{"compound": "triclinic ZrPrCl₇", "space_group": "P1̄", "method": "r²SCAN+rVV10", "volume of the conventional unit cell (72 atoms) [Å³]": 1992}
{"compound": "cubic YbCa₃S₄", "space_group": "Pm3̄m", "method": "r²SCAN", "volume of the conventional unit cell [Å³]": 182.1, "number of atoms in the cell": 8, "volume per atom [Å³]": 22.76}
{"compound": "orthorhombic TiHf₃Ba₄O₁₂", "space_group": "Amm2", "method": "MACE-MPA-0 (machine-learned potential)", "volume of the conventional unit cell [Å³]": 583.3, "number of formula units Z": 2}
{"compound": "orthorhombic Mg₃B₂S₆", "space_group": "Pnnm", "method": "PET-MAD-S 1.6 (machine-learned potential)", "volume of the conventional unit cell [Å³]": 405.5, "number of formula units Z": 2, "volume per atom [Å³]": 18.43}